Simulation summary

r²SCAN run on Ni₂LaAs₂ (#139) finished: cell volume = 173.0 Å³, number of formula units Z = 2
MACE-MPA-0 (machine-learned potential) run on In₂Cd₂O₅ (#160) finished: cell volume (hexagonal axes, 27 atoms) = 414.2 Å³, volume per atom = 15.34 Å³
MS0 run on KCs₂Br₃ (#164) finished: cell volume = 269.0 Å³, number of formula units Z = 1
r²SCAN run on Gd2YMg3Rh2Cu (Amm2) finished: cell volume = 376.2 Å³, number of formula units Z = 2, volume per atom = 20.90 Å³
r²SCAN run on Hg₂CaBa₂ (#139) finished: cell volume (Z = 2) = 374.3 Å³
HSE06 run on Au₄NiMg₂ (#139) finished: cell volume = 244.5 Å³, number of formula units Z = 2, volume per atom = 17.46 Å³
PET-OMat-S (machine-learned potential) run on Hf₂CN (#141) finished: cell volume = 193.8 Å³, number of formula units Z = 4, volume per atom = 12.12 Å³
HSE06 run on Sn₃ZnO₄ (#225) finished: cell volume = 1033 Å³, number of atoms in the cell = 64
SevenNet-0 (machine-learned potential) run on Ni₃Ir₅Ge₄ (#25) (remark: doubtful: it relaxed to a cell whose proportions differ from the given one's by over 8%) finished: cell volume (12 atoms) = 167.0 Å³, volume per atom = 13.92 Å³
GGA-PBEsol run on TaMo2 (P63/mmc) finished: cell volume = 200.0 Å³, number of atoms in the cell = 12, volume per atom = 16.66 Å³
r²SCAN run on Ga₂Ru₃Ge₃ (#118) finished: cell volume = 475.2 Å³, number of formula units Z = 4, volume per atom = 14.85 Å³
GGA-PBEsol run on CaMg2NBi (P4/mmm) finished: cell volume (Z = 1) = 94.59 Å³